First-principles data

Cd4Zn3S7 [R3m] was studied in DFT (PBEsol), where its stiffness matrix element C13 equals 46.43 GPa, its stiffness matrix element C33 equals 120.8 GPa, its stiffness matrix element C44 equals 18.83 GPa, its isotropic Poisson ratio (VRH) equals 0.349, its longitudinal sound speed in the polycrystalline material equals 4.555 km s⁻¹ and its polycrystalline transverse sound velocity equals 2.191 km s⁻¹.

Within r²SCAN with HSE06 band edges, a vacant Sb site (Va_Sb) in Bi1 O6 Sb1 Sn1 [P-31c, trigonal] (optimal growth conditions for forming the defect) is found to have a defect formation enthalpy with the Fermi energy at midgap of 5.25 eV.